Computed values

Co<sub>3</sub>Ta<sub>2</sub>Si<sub>4</sub> (space group #64) / r²SCAN / cell volume (36 atoms): 443.9 Å³
W<sub>5</sub>Nb<sub>2</sub> (space group #166) / GGA-PBEsol / cell volume (hexagonal axes, Z = 3): 338.8 Å³
Cs2SnTeS2 (space group C2/m) / r2SCAN+rVV10 / cell volume: 978.2 Å³ / number of atoms in the cell: 24
AuCuSb (space group #129) / DFT-LDA / cell volume (6 atoms): 115.8 Å³
ordered Ba<sub>0.5</sub>Ca<sub>0.5</sub>Si<sub>2</sub> (space group #164) / PET-OMat-S (machine-learned potential) / cell volume: 140.9 Å³ / number of atoms in the cell: 6
HfCuTlTe<sub>3</sub> (space group #11) / r2SCAN+rVV10 / cell volume (Z = 2): 344.3 Å³ / volume per atom: 28.69 Å³
HfY<sub>4</sub>CN<sub>4</sub> (space group #87) / GGA-PBEsol / cell volume (20 atoms): 277.2 Å³
VTaO<sub>5</sub> (space group #62) / r2SCAN+D4 / cell volume (Z = 4): 458.4 Å³
AlBNAs (space group #156) / rev-vdW-DF2 / cell volume (Z = 2): 118.4 Å³
Ir<sub>2</sub>BiSbS<sub>2</sub> (space group #4) / r²SCAN / cell volume (Z = 2): 230.5 Å³
alpha-lead orthovanadate (space group #5) / r2SCAN+rVV10 / cell volume (Z = 2): 384.0 Å³ / volume per atom: 14.77 Å³
Cr<sub>8</sub>NiCd<sub>3</sub>S<sub>16</sub> (space group #36) / r²SCAN / cell volume (Z = 4): 2099 Å³
Na2InH5 (space group P4/mmm) / N12 / cell volume (8 atoms): 116.3 Å³
NiNa<sub>3</sub>O<sub>3</sub> (space group #9) / r²SCAN / cell volume: 378.0 Å³ / number of formula units Z: 4
SnZnSrSe<sub>4</sub> (space group #40) / r2SCAN+rVV10 / cell volume: 782.9 Å³ / number of atoms in the cell: 28
Ir<sub>3</sub>Hf (space group #221) / GGA-PBE / cell volume (4 atoms): 62.28 Å³
Ru<sub>3</sub>AlTa (space group #63) / OFR2 / cell volume (Z = 4): 286.5 Å³
SbOF<sub>3</sub> (space group #136) / r2SCAN+rVV10 / cell volume (Z = 4): 260.2 Å³
rock salt sodium iodide / MS2 / cell volume: 267.9 Å³ / number of atoms in the cell: 8 / volume per atom: 33.49 Å³
Mn<sub>3</sub>Cs<sub>2</sub>GeP<sub>4</sub> (space group #21) / GGA-PBE / cell volume: 469.2 Å³ / number of formula units Z: 2 / volume per atom: 23.46 Å³
V<sub>3</sub>SiC (space group #62) / r²SCAN / cell volume (20 atoms): 227.7 Å³
AgCo (space group #166) / PET-OMat-S (machine-learned potential) / cell volume (hexagonal axes): 87.01 Å³ / number of formula units Z: 3 / volume per atom: 14.50 Å³
RuInO<sub>3</sub> (space group #14) / r²SCAN / cell volume (Z = 4): 227.2 Å³ / volume per atom: 11.36 Å³
HgMg<sub>2</sub>F<sub>6</sub> (space group #12) / HSE / cell volume (18 atoms): 241.9 Å³